DFT results

At the GGA-PBE level, YSc$_2$N$_3$ (Cmcm, no. 63) shows a volume of the conventional unit cell (Z = 4) of 303.5 Å³.
According to GGA-PBE, Ti$_2$CN (R-3m, no. 166) has a volume of the conventional unit cell (hexagonal axes, 24 atoms) of 237.4 Å³ and a volume per atom of 9.891 Å³.
According to rVV10, Lu$_2$BrClI$_4$ (Pm, no. 6) has a volume of the conventional unit cell of 283.2 Å³ and a number of formula units Z of 1.
According to r²SCAN, CsTi$_6$Ru$_8$Os$_8$Al$_8$As$_2$ (P4/mmm, no. 123) has a volume of the conventional unit cell (33 atoms) of 516.5 Å³ and a volume per atom of 15.65 Å³.
At the r²SCAN level, Zr$_6$N (P-31m, no. 162) shows a volume of the conventional unit cell (Z = 1) of 144.9 Å³.
According to GGA-PBEsol, In$_2$B$_3$As$_4$Sb (Cm, no. 8) has a volume of the conventional unit cell of 384.9 Å³, a number of atoms in the cell of 20 and a volume per atom of 19.25 Å³.
At the r2SCAN+rVV10 level, Ba$_2$Pd$_4$GaSn (P-3m1, no. 164) shows a volume of the conventional unit cell of 195.8 Å³ and a number of formula units Z of 1.
At the r2SCAN+rVV10 level, Cs$_2$MoSe$_4$ (Pnma, no. 62) shows a volume of the conventional unit cell of 1003 Å³, a number of formula units Z of 4 and a volume per atom of 35.83 Å³.
At the r²SCAN level, MgPd2Cd (Fm-3m) shows a volume of the conventional unit cell of 261.9 Å³ and a number of formula units Z of 4.
According to GGA-PBEsol, ordered In$_{1.5}$Al$_{0.5}$NAs (C2, no. 5) has a volume of the conventional unit cell (16 atoms) of 309.3 Å³ and a volume per atom of 19.33 Å³.
According to BLYP, CuO (P4$_2$/mmc, no. 131) has a volume of the conventional unit cell (4 atoms) of 46.81 Å³.
At the SevenNet-0 (machine-learned potential) level, TiIr$_2$ (Cmcm, no. 63) (remark: doubtful: it relaxed to a cell whose proportions differ from the given one's by over 8%) shows a volume of the conventional unit cell (12 atoms) of 176.2 Å³.
At the GGA-PBEsol level, Fe$_4$Co$_3$PtNi$_2$ (P4mm, no. 99) shows a volume of the conventional unit cell (10 atoms) of 113.8 Å³.
At the PET-MAD-S 1.6 (machine-learned potential) level, LuCuHgAs$_2$ (P3m1, no. 156) shows a volume of the conventional unit cell (Z = 1) of 109.3 Å³.
At the r2SCAN+rVV10 level, MnFeGe (P-3m1, no. 164) shows a volume of the conventional unit cell (Z = 2) of 77.28 Å³ and a volume per atom of 12.88 Å³.
According to GGA-PBEsol, Na$_2$RaSnSe$_4$ (I-42m, no. 121) has a volume of the conventional unit cell (Z = 2) of 482.1 Å³.
According to r2SCAN+rVV10, ordered TaSnS$_{3.5}$Se$_{0.5}$ (P3m1, no. 156) has a volume of the conventional unit cell (12 atoms) of 259.3 Å³.
According to GGA-PBEsol, Hf$_3$TiAuZn (Cm, no. 8) has a volume of the conventional unit cell (12 atoms) of 222.5 Å³.
According to r²SCAN, ordered PbHf$_{0.2}$Ti$_{0.8}$O$_3$ (Cm, no. 8) has a volume of the conventional unit cell of 661.5 Å³ and a number of atoms in the cell of 50.
At the HISS level, Ta$_3$W$_3$Mo$_2$ (Immm, no. 71) shows a volume of the conventional unit cell (Z = 2) of 261.5 Å³.
According to PBE+D3(BJ), Sn2SSe3 (Pm) has a volume of the conventional unit cell of 148.8 Å³ and a number of formula units Z of 1.
At the r²SCAN level, BeGe$_2$B$_2$O$_8$ (I4$_1$/acd, no. 142) shows a volume of the conventional unit cell of 805.0 Å³ and a number of atoms in the cell of 104.
At the SG4 level, RbAg$_3$Se$_2$ (P-3m1, no. 164) shows a volume of the conventional unit cell of 182.1 Å³ and a number of formula units Z of 1.
At the r²SCAN level, Pt$_3$Ag$_2$ (R-3m, no. 166) shows a volume of the conventional unit cell (hexagonal axes, Z = 3) of 238.0 Å³ and a volume per atom of 15.87 Å³.
According to r²SCAN, Sc$_2$Re$_3$Al (P6$_3$/mmc, no. 194) has a volume of the conventional unit cell (Z = 2) of 204.5 Å³ and a volume per atom of 17.04 Å³.
At the MACE-MPA-0 (machine-learned potential) level, CaSc2Si2O8 (P-3c1) shows a volume of the conventional unit cell of 388.6 Å³ and a number of atoms in the cell of 26.
According to HSE12s+SOC, SrHfNbVO$_8$ (Cm, no. 8) has a volume of the conventional unit cell (Z = 2) of 385.2 Å³.
According to r2SCAN+rVV10, Ga(HF$_2$)F$_2$ (Immm, no. 71) has a volume of the conventional unit cell of 136.4 Å³, a number of atoms in the cell of 12 and a volume per atom of 11.37 Å³.
At the SevenNet-l3i5 (machine-learned potential) level, LuGaO$_3$ (P6$_3$/mmc, no. 194) shows a volume of the conventional unit cell (10 atoms) of 121.3 Å³.
At the r2SCAN+rVV10 level, HgSiS (P3m1, no. 156) shows a volume of the conventional unit cell (3 atoms) of 69.71 Å³.
At the r²SCAN level, Fe$_{14}$Pd$_{44}$BeSi (Pm, no. 6) shows a volume of the conventional unit cell (Z = 1) of 858.0 Å³ and a volume per atom of 14.30 Å³.
At the r²SCAN level, W$_3$Ni$_2$N (P4$_1$32, no. 213) shows a volume of the conventional unit cell of 290.6 Å³ and a number of formula units Z of 4.